According to an optimally tuned hybrid (PBE-based, with a spin-orbit correction), As6Ca5Ga2 in #55 has an excess of the minimum direct energy gap over Eg as predicted by the optimally tuned hybrid of 0.00 eV.